HgIn₂PbCl₄ (C2/m), (010)-oriented surface, 6.5 Å thick film; HSE06; surface ionization potential (IP): 5.73 eV
CaSi₂B₂O₈ (Pnma), (001)-oriented surface, terminated by Si₂O₂ over O, from the bulk band edges; r2SCAN; surface ionization potential (IP): 7.88 eV
Rb₂WCl₆ (C2/m), (001)-oriented surface, terminated by RbCl₃ over W, from the bulk band edges; HSE06; surface ionization potential (IP): 5.67 eV
SrIn2O4 (Pnma), (100) surface; r2SCAN; surface ionization potential (IP): 3.81 eV